formula & symmetry & system & method & lattice thermal conductivity in 100 nm grains [W/(m K)] & isochoric heat capacity [MJ/(m³ K)] \\
\hline
monoclinic MgCoP$_4$O$_{12}$ & No. 15 & absolute temperature 600 K & r²SCAN+U & 1.4 & 2.96 \\
orthorhombic Li$_2$B$_3$O$_4$F$_3$ & No. 19 & absolute temperature 300 K & DFT (r2SCAN) & 1.2 & 2.24 \\